DFT results

At the HSE06 level, CrClBr₂ in C2/m shows a magnetic moment per formula unit of 3.0 μB.
According to GGA-PBE, Fe₂CoPtB₂ in Cm (remark: another spin order may be lower) has a total magnetic moment per formula unit of 5.58 μB.
According to mBEEF, W₂FeB₂ in P4/mbm (remark: other calculations of this phase find no net moment) has a total spin moment of 2.00 μB per formula unit.
According to HSE06, MnCo4Ge6 in I-42m has a magnetic moment of 5.48 μB per formula unit.
At the PBEsol+SOC level, Rb2MoH4Br2 in I4/mmm (remark: another spin order may be lower) shows a net magnetic moment of 2.00 μB/formula unit.
At the r²SCAN level, GdNi in Cmcm shows a magnetic moment of 7.4 μB per formula unit.
According to WC, Ta₂VCo₆Ni₃ in R3m (remark: another spin order may be lower) has a total spin moment of 1.27 μB/formula unit.
At the r²SCAN level, TaRu₂Al₂ in I4/mmm shows a magnetic moment of 0.00 μB/formula unit.